crystal; symmetry; method; result
monoclinic Cr1 Cu1 Hf1 S4; P2/m; r2SCAN; conventional cell volume (Z = 2) 263.3 Å³
CdAgPt2In2; P-4m2; r2SCAN; "conventional cell volume 128.0 Å³; number of formula units Z 1; volume per atom 21.33 Å³"
orthorhombic O3 Sc1 Tb1; Pnma; HSE06; "conventional cell volume (20 atoms) 245.8 Å³; volume per atom 12.29 Å³"
Rh3GaAs; P4/nmm; r2SCAN; conventional cell volume (Z = 2) 147.6 Å³
cubic Ni1 Sb1 Sn1; F-43m; HSE06; conventional cell volume (12 atoms) 247.4 Å³
monoclinic Ba2 H2 O5 Tc1; P2/m; r2SCAN; "conventional cell volume 134.2 Å³; number of atoms in the cell 10; volume per atom 13.42 Å³"
hexagonal Ba1 Pt5; P6/mmm; r2SCAN; conventional cell volume (6 atoms) 116.2 Å³
monoclinic Ni1 Pd3 Si4; P2_1/m; r2SCAN; conventional cell volume (Z = 2) 225.4 Å³
monoclinic Ge1 Ir1 Pt1 Si3; Cm; r2SCAN+rVV10; "conventional cell volume 191.6 Å³; number of atoms in the cell 12"
hexagonal Hf1 Te2; P6_3mc; r2SCAN+rVV10; "conventional cell volume 188.6 Å³; number of formula units Z 2; volume per atom 31.43 Å³"
orthorhombic Cu1 Ir1 Ni1 Ru1; Pmm2; PBE; "conventional cell volume 51.74 Å³; number of formula units Z 1; volume per atom 12.93 Å³"
tetragonal Al2 Au1 Cu1 Se4; I-4; CAM-B3LYP; "conventional cell volume 373.9 Å³; number of atoms in the cell 16"